adolfpateraite (KUO2(SO4)(OH)·H2O) by r2SCAN meta-GGA => K 3p PDOS per atom integrated over occupied states 6.0, occupied K 3p band centre relative to the VBM -10.68 eV, U 6d PDOS per atom integrated over occupied states 1.7, occupied U 6d band centre relative to the VBM -3.31 eV, U 5f PDOS per atom integrated over occupied states 2.6, occupied U 5f band centre relative to the VBM -1.60 eV
Ba2Ac2Fe4O11 (Cmmm) by r²SCAN+U => Ba 5p PDOS per atom integrated over occupied states 5.9, occupied Ba 5p band centre relative to the VBM -11.09 eV, Fe 3d PDOS per atom integrated over occupied states 5.7, occupied Fe 3d band centre relative to the VBM -5.42 eV, Ac 6d PDOS per atom integrated over occupied states 1.1, occupied Ac 6d band centre relative to the VBM -2.79 eV